DFT results

* Ca2In2S5, two-dimensional structure, bilayer, 0° twist, S atop In: r2SCAN+D3(BJ) binding energy of the two layers 0.279 J/m²